Within r²SCAN, calcium rhodium vanadium oxide (Ca₂RhVO₆) (P2₁/c) is found to have an electron effective mass along b of 0.59 mₑ, an effective electron mass at 3° to the a direction of 0.61 mₑ and a me* (3° from c*) of 0.73 mₑ.
Within r²SCAN, SrTiSi2O7 (C2) is found to have a me* (24° from c*) of 17 mₑ, an electron effective mass along a direction 7° from [10−1] of 20 mₑ and an electron effective mass along b of 34 mₑ.
Within r²SCAN+rVV10, Cs₄AsF (C2/c) is found to have a me*[100] of 0.21 mₑ, an electron effective mass along b of 0.23 mₑ and a conduction-band effective mass normal to the (001) plane of 0.27 mₑ.
Within r²SCAN+rVV10, thallium scandium uranium selenide (Tl₂Sc₂USe₆) (C2/m) is found to have an effective electron mass at 3° to the a direction of 2.0 mₑ, an electron effective mass along b of 2.2 mₑ and a me* (3° from c*) of 12 mₑ.
Within r²SCAN+U+rVV10, rhombohedral CrI₃ is found to have a me* in the ab plane of 4.0 mₑ and an electron m* (∥ c) of 2.0 mₑ.
thallium magnesium uranium selenide (Tl₂MgUSe₄) (P2/m) was studied in r²SCAN+rVV10, where its electron effective mass along b equals 2.0 mₑ, its effective electron mass at 3° to the a direction equals 2.1 mₑ and its me* (3° from c*) equals 39 mₑ.
Cs2PdClF3 (Amm2) was studied in r²SCAN, where its electron m* (∥ c) equals 1.8 mₑ and its electron effective mass along b equals 2.9 mₑ.
Within r²SCAN+rVV10, strontium yttrium scandium telluride (SrYScTe₄) (P2/m) is found to have an electron effective mass along b of 0.30 mₑ, an electron effective mass along [101] of 0.38 mₑ and an electron effective mass along a direction 3° from [10−1] of 4.1 mₑ.
Within r²SCAN, SrCdP₂O₇ (P2₁/c) is found to have a me* (4° from c*) of 0.62 mₑ and an effective mass of electrons in the plane perpendicular to that direction of 0.57 mₑ.
Within r²SCAN+rVV10, C13H18N4O2S (P-1) is found to have an electron effective mass along a direction 4° from [101] of 6.2 mₑ, an electron effective mass along a direction 19° from [11−1] of 8.0 mₑ and an electron effective mass along a direction 28° from [1−1−1] of 46 mₑ.
Within r²SCAN+rVV10, Ba6P3Br2Cl (P-3m1) is found to have a me* in the ab plane of 0.48 mₑ and an electron m* (∥ c) of 0.49 mₑ.
the Cs-Sn-Bi compound CsSnBi (P6₃mc) was studied in r²SCAN+rVV10, where its me* in the ab plane equals 0.28 mₑ and its electron m* (∥ c) equals 0.22 mₑ.
Within r²SCAN+rVV10, LuSCl (Pmmn) is found to have a me*[100] of 0.44 mₑ, an electron m* (∥ c) of 0.89 mₑ and an electron effective mass along b of 1.4 mₑ.
Within r²SCAN+rVV10, GdScH₂Cl₄ (P-6m2) is found to have a me* in the ab plane of 2.7 mₑ.
Sr₄BiO(PO₄)₃ (P2₁/m) was studied in r²SCAN, where its electron effective mass along a direction 7° from [10−1] equals 1.8 mₑ, its electron effective mass along b equals 2.4 mₑ and its electron effective mass along a direction 5° from [101] equals 13 mₑ.
Within r²SCAN+rVV10, BiN2F5 (Immm) is found to have a me*[100] of 0.98 mₑ, an electron m* (∥ c) of 2.0 mₑ and an electron effective mass along b of 2.8 mₑ.
SrAl₂GeO₆ (C2/c) was studied in r²SCAN, where its electron effective mass along a direction 7° from [101] equals 0.43 mₑ, its electron effective mass along b equals 0.46 mₑ and its electron effective mass in a direction tilted 21 degrees from the c axis equals 0.47 mₑ.
Within r²SCAN+rVV10, thallium dysprosium scandium sulfide (Tl₄Dy₃ScS₈) (R-3m) is found to have a me* in the ab plane of 1.1 mₑ and an electron m* (∥ c) of 0.75 mₑ.
La₃CI₅ (P-1) was studied in r²SCAN+rVV10, where its effective mass of conduction electrons along a direction inclined 16° to the reciprocal lattice vector a* equals 0.79 mₑ, its conduction-band effective mass at 7° to the b direction equals 1.7 mₑ and its conduction-band effective mass normal to the (001) plane equals 7.8 mₑ.
CrS₂IO₈ (C2/m) was studied in r²SCAN+U, where its electron effective mass along [101] equals 0.48 mₑ and its electron effective mass along b equals 1.4 mₑ.
NaOH (P2₁/m) was studied in r²SCAN+rVV10, where its electron effective mass along b equals 0.45 mₑ, its electron effective mass along a direction 10° from [10−1] equals 0.46 mₑ and its electron effective mass along a direction 14° from [101] equals 0.53 mₑ.
Within r²SCAN+rVV10, TlCaYCl6 (P-31c) is found to have a me* in the ab plane of 2.2 mₑ and an electron m* (∥ c) of 1.4 mₑ.
Within r²SCAN, CaGe₄O₉ (C2) is found to have an electron effective mass in a direction tilted 5 degrees from the c axis of 0.34 mₑ, an electron effective mass along b of 0.39 mₑ and an effective mass of conduction electrons along a direction inclined 5° to the reciprocal lattice vector a* of 0.40 mₑ.
C14H13F2N3O2S (P-1) was studied in r²SCAN+rVV10, where its electron effective mass along a direction 11° from [11−1] equals 1.4 mₑ, its conduction-band effective mass at 23° to the b direction equals 5.8 mₑ and its electron effective mass along a direction 17° from [101] equals 18 mₑ.
ZnTiSb₂O₆ (P1) was studied in r²SCAN, where its electron effective mass along a direction 26° from [110] equals 1.5 mₑ, its electron effective mass along a direction 13° from [1−10] equals 2.2 mₑ and its electron effective mass in a direction tilted 15 degrees from the c axis equals 4.3 mₑ.
Within r²SCAN+U, AcFeSbO6 (P-31c) is found to have a me* in the ab plane of 1.0 mₑ and an electron m* (∥ c) of 2.2 mₑ.
sodium aluminum telluride (Na₃AlTe₃) (P2₁/c) was studied in r²SCAN+rVV10, where its electron effective mass along b equals 0.88 mₑ, its conduction-band effective mass normal to the (001) plane equals 0.89 mₑ and its me*[100] equals 1.7 mₑ.
Within r²SCAN+rVV10, CsTbSnI6 (P312) is found to have a me* in the ab plane of 1.8 mₑ and an electron m* (∥ c) of 11 mₑ.
nickel vanadium oxide (NiVO₃) (P-1) was studied in r²SCAN+U, where its conduction-band effective mass at 22° to the b direction equals 3.3 mₑ, its electron effective mass in a direction tilted 37 degrees from the c axis equals 5.2 mₑ and its effective mass of conduction electrons along a direction inclined 32° to the reciprocal lattice vector a* equals 16 mₑ.
C₅H₁₄N₂O₇Se₂V (P2₁) was studied in r²SCAN+rVV10, where its electron effective mass along b equals 22 mₑ and its me* (8° from c*) equals 44 mₑ.
Within r²SCAN+rVV10, silver copper tantalum selenide (AgCu₂TaSe₄) (P-42m) is found to have a me* in the ab plane of 0.93 mₑ and an electron m* (∥ c) of 1.6 mₑ.
tin tungsten fluoride (Sn₂WF₈) (C2/m) was studied in r²SCAN+U+rVV10, where its electron m* (∥ c) equals 9.2 mₑ and its electron effective mass along b equals 36 mₑ.